Computed values

crystal & symmetry & case & theory & remark & result \\
\hline
Al₆P₃AsSb₂ & P3m1 & +0.5% [0001] uniaxial strain & DFT (r2SCAN) & - & ⟨ε_⊥⟩ -0.095 % \\
anti-Ruddlesden-Popper Ba₄Sb₂O & - & electrons & r2SCAN+SOC & The undoped crystal's own electrons and holes change the coefficient by 10 μV/K or more up to 10¹⁸ per cm³ at 900 K, and the second set's often at heavier doping and lower temperature too. Those values hang on the gap, and on giving electrons and holes the same relaxation time. r2SCAN usually makes a gap too narrow. HSE06 gives these bands a gap of 0.95 eV & S (900 K, doping 1e+18 cm⁻³) -423 μV K⁻¹; S (900 K, doping 1e+19 cm⁻³) -297 μV K⁻¹; S (900 K, doping 1e+20 cm⁻³) -136 μV K⁻¹ \\
Ga2AlNP2 & Imm2 & -1% biaxial strain in the (001) plane & PET-OMAD-S+D3(BJ) (machine-learned potential) & - & strain-induced change in total energy 1.564 meV per atom; average in-plane stress (tensile positive) -1.523 GPa \\
GdY15O24 & C2 & - & DFT (r2SCAN) & - & mean Gd on-site force constant 253 N/m; mean Y on-site force constant 247 N/m; mean O on-site force constant 163 N/m \\
Ti₈SrBa₇O₂₄ & I4mm & neutral O-site vacancy (VO), 8d site (0.25, 0, 0.87), O-rich conditions & DFT (r2SCAN) & - & ΔE_f 5.18 eV \\
InAu₅La & I4̄m2 & - & DFT (r2SCAN) & - & 400–700 nm absorption cross section per volume of a sphere in water in the small-particle limit 18 μm²/μm³; 700–1350 nm absorption cross section per volume of a sphere in water in the small-particle limit 5.4 μm²/μm³ \\
Al₃AuCuNiZr₃ & P6̄ & - & DFT (r2SCAN) & - & modulus of the nickel nuclear quadrupole coupling e²Qq/h 9.93 MHz; highest-frequency Ni NQR line 4.97 MHz; principal component of the electric field gradient at the copper site -3.97 ×10²¹ V/m²; quadrupole asymmetry parameter for copper 0.00; modulus of the copper nuclear quadrupole coupling e²Qq/h 21.1 MHz; highest-frequency Cu NQR line 10.6 MHz \\
ThSe₃ & P2₁/m & - & r2SCAN+SOC & The undoped crystal's own electrons and holes change the coefficient by 10 μV/K or more up to 10¹⁸ per cm³ at 900 K, and the second set's often at heavier doping and lower temperature too. Those values hang on the gap, and on giving electrons and holes the same relaxation time. r2SCAN usually makes a gap too narrow. HSE06 gives these bands a gap of 2.04 eV & σ/τ in the direction of maximum conductivity at zero doping and T = 900 K 0.0094 ×10¹⁸ per Ω m s; intrinsic conductivity per relaxation time σ/τ at 900 K along the second most conductive axis 0.00078 ×10¹⁸ per Ω m s; undoped σ/τ along the least conducting axis at 900 K 0.00017 ×10¹⁸ per Ω m s \\